DFT results

Cu16Cd7PdO32 in I-4, #82 / r²SCAN+U / volume of the conventional unit cell: 1186 Å³ / number of atoms in the cell: 112
Fe2GaV in Fm-3m / DFT-LDA / cell volume (Z = 4): 175.6 Å³
Mg8PtCd7Sn16P32 in P-4, #81 / HSEsol / unit-cell volume (64 atoms): 1561 Å³
Ag2CdSnSe2Te2 in Fmm2 / GGA-PBEsol / unit-cell volume (32 atoms): 957.1 Å³ / volume per atom: 29.91 Å³
chalcopyrite MgSnSb2 / r²SCAN+rVV10 / conventional cell volume (Z = 4): 549.3 Å³ / volume per atom: 34.33 Å³
La2Rh5C3 in P4/mbm, #127 / r²SCAN / unit cell volume: 318.4 Å³ / number of atoms in the cell: 20
SrMgSn in Pnma, #62 / GGA-PBEsol / conventional cell volume (Z = 4): 344.5 Å³
CaPd4In2Sn in R-3m / HSE03 / cell volume (hexagonal axes, Z = 3): 445.7 Å³